DFT results

ordered K$_{0.5}$Na$_{0.5}$OH [No. 140] was studied in DFT-r2SCAN, where its valence-band separation E$_{v1}$ − E$_{v2}$ equals 0.09 eV.
C$_{18}$H$_{18}$O$_2$ [No. 2] was studied in r²SCAN+rVV10, where its valence-band separation E$_{v1}$ − E$_{v2}$ equals 0.02 eV.
Within DFT-r2SCAN, NaBi(SO$_4$)$_2$ [No. 11] is found to have a valence-band separation E$_{v1}$ − E$_{v2}$ of 0.00 eV.
SrTeCl$_6$ [No. 148] was studied in r²SCAN+rVV10, where its valence-band separation E$_{v1}$ − E$_{v2}$ equals 0.67 eV.
C$_{19}$H$_{38}$O$_7$ [No. 1] was studied in r²SCAN+rVV10, where its valence-band separation E$_{v1}$ − E$_{v2}$ equals 0.55 eV.
Ba$_2$AuO$_2$Br [No. 166] was studied in r²SCAN+rVV10, where its valence-band separation E$_{v1}$ − E$_{v2}$ equals 0.02 eV.
Li$_4$GeSe$_4$ [No. 63] was studied in DFT-r2SCAN, where its valence-band separation E$_{v1}$ − E$_{v2}$ equals 0.02 eV.
Within DFT-r2SCAN, Dy$_3$NS$_3$ [No. 62] is found to have a valence-band separation E$_{v1}$ − E$_{v2}$ of 0.00 eV.